When delafossite LaCuO2 (space group R-3m) is calculated with r2SCAN, the specific heat (300 K) is 0.360 J/(g K).
When 3C-silicon carbide (space group No. 216) is calculated with r2SCAN, the specific heat (300 K) is 0.669 J/(g K).
When YAl7N8 (space group No. 8) is calculated with r2SCAN, the specific heat (300 K) is 0.661 J/(g K).
We ran r2SCAN+rVV10 on Al4Sb3As (space group No. 215) and found that its specific heat (300 K) is 0.330 J/(g K).